First-principles data

r²SCAN predicts that NbNi14Cu in P4/mmm has a niobium 4d density of states at the Fermi energy per eV per niobium atom of 0.57, a nickel 3d density of states at the Fermi energy per eV per nickel atom of 1.11 and a copper 3d density of states at the Fermi energy per eV per copper atom of 0.28. r²SCAN gives LaCu2Au4 in I4/mmm a lanthanum 5d density of states at the Fermi energy per eV per lanthanum atom of 1.19, a lanthanum 4f density of states at the Fermi energy per eV per lanthanum atom of 0.14, a copper 3d density of states at the Fermi energy per eV per copper atom of 0.21 and a gold 5d density of states at the Fermi energy per eV per gold atom of 0.077. r2SCAN+rVV10 predicts that Y8Sn3BiTe4 in No. 166 has a tellurium 5p density of states at the Fermi energy per eV per tellurium atom of 0.045. r²SCAN gives Cr2IrB2 in No. 58 a chromium 3d density of states at the Fermi energy per eV per chromium atom of 0.66, an iridium 5d density of states at the Fermi energy per eV per iridium atom of 0.41 and a boron 2p density of states at the Fermi energy per eV per boron atom of 0.11.